ScInN2 in P4/mmm, no. 123 was studied in DFT-PBE, where its unit cell volume equals 49.34 Å³, its number of atoms in the cell equals 4 and its volume per atom equals 12.33 Å³.
SrSeO4 in P21/c was studied in r2SCAN+rVV10, where its volume of the unit cell equals 343.0 Å³, its number of atoms in the cell equals 24 and its volume per atom equals 14.29 Å³.
Within DFT (LDA), Li2FeNi3O8 in R-3m, no. 166 is found to have a unit cell volume (hexagonal axes, 42 atoms) of 371.0 Å³.
Na2AgI4 in P1, no. 1 was studied in DFT-r2SCAN, where its volume of the conventional unit cell (Z = 2) equals 491.3 Å³.